zinc blende cadmium telluride in F-43m, no. 216 was studied in PBE0, where its calculated band gap equals 2.08 eV. Measurements on it find a band gap of 1.5 eV (sphalerite, at Γ). Within DFT-LDA, LuAuSn in F-43m (on the lattice of ScAuSn) (remark: doubtful: the gap is so narrow that the bands may be crossed or inverted) is found to have a calculated band gap of 0.07 eV. Within r2SCAN meta-GGA, Ca1 H6 K1 Rh1 in F-43m, no. 216 is found to have a calculated band gap of 3.34 eV. Al1 In2 P2 Sb1 in I-4m2, no. 119 (-0.75% isotropic strain within the (001) plane) was studied in r2SCAN meta-GGA, where its calculated band gap equals 0.80 eV.